Computed values

- Cs8Sb2Te [Immm]: r²SCAN+rVV10 electron effective mass m_e* along the c direction 0.33 m₀, electron effective mass along b 0.34 m₀, electron m* (∥ a) 0.34 m₀
- Rb2K5O2I3 [#139]: HSE calculated VBM–CBM gap 2.40 eV
- BaCaPdO4 [#10]: vdW-DF3-opt1 V/N 16.6 Å^3/atom
- Pt2AuIn [#65]: HSE calculated VBM–CBM gap 0.00 eV
- Ti3Cu4Ge2 [P-62m]: optB88-vdW average DOS within approximately ±0.2 eV of the Fermi level 0.535 states/eV per atom
- In2TiF6 [#164]: HSE calculated VBM–CBM gap 3.55 eV
- Pt8Cu2Sn [C2/m]: r²SCAN mean Pt Bader volume 16.5 Å3, mean Cu Bader volume 10.3 Å3, mean Sn Bader volume 13.1 Å3
- Cu2In2SeS3 [#5]: r²SCAN + SOC (remark: The undoped crystal's own electrons and holes change the coefficient by 10 μV/K or more up to 10¹⁹ per cm³ at 600 K and up to 10²⁰ at 900 K, and the second set's often at heavier doping and lower temperature too. Those values, of which some even have their sign reversed, hang on the gap, and on giving electrons and holes the same relaxation time. r2SCAN usually makes a gap too narrow. HSE06 gives these bands a gap of 1.09 eV) Seebeck coeff. (intrinsic, 3rd most conductive direction, 300 K) -424 uV/K, Seebeck coeff. (intrinsic, 3rd most conductive direction, 600 K) -189 uV/K, Seebeck coeff. (intrinsic, 3rd most conductive direction, 900 K) -123 uV/K